Calculated properties

At the r2SCAN+U level, CoTeO<sub>3</sub> (cobalt(II) tellurite) (Pnma, orthorhombic) shows a shortest Te–O bond length of 1.91 Å and a shortest Co–O bond length of 2.09 Å.
At the r2SCAN+rVV10 level, FrFe2Te3 (Cmcm) shows a shortest Fe–Te bond length of 2.55 Å and a shortest Fr–Te bond length of 3.93 Å.